First-principles data

ZnO (space group P4/mmm) by rev-vdW-DF2 (remark: doubtful) => unit-cell volume (2 atoms) 28.81 Å³
orthorhombic YNiO3 by PET-OMat-S (machine-learned potential) => unit-cell volume 218.9 Å³, number of atoms in the cell 20
TiBe3 (space group R-3m) by PBE => unit cell volume (hexagonal axes, Z = 9) 367.9 Å³
Ga2In3P2Sb3 (space group Cm) by r2SCAN => unit cell volume 575.2 Å³, number of formula units Z 2
body-centered tetragonal C by LDA => unit-cell volume 46.79 Å³, number of atoms in the cell 8
Ba2MgF6 (space group I4/mmm) by PBEsol => unit cell volume 263.0 Å³, number of formula units Z 2
CsFeRhF6 (space group Imma) by PBE+U => unit-cell volume 607.0 Å³, number of atoms in the cell 36
InGaO3 (space group R3c) by PET-MAD-S 1.6+D3(BJ) (machine-learned potential) => unit cell volume (hexagonal axes) 326.7 Å³, number of atoms in the cell 30
TiPtSi2 (space group Pmn21) by PET-OMat-S (machine-learned potential) => unit cell volume (Z = 2) 124.6 Å³, volume per atom 15.57 Å³
Sn2AsTe (space group R-3m) by SevenNet-0 (machine-learned potential) => conventional cell volume (hexagonal axes, Z = 3) 340.1 Å³, volume per atom 28.34 Å³
BiSeBr (space group Pnma) by r²SCAN+D4 => cell volume V 364.1 Å³, number of formula units Z 4
Co3Ni3C (space group P-3m1) by PBEsol => unit cell volume (14 atoms) 138.5 Å³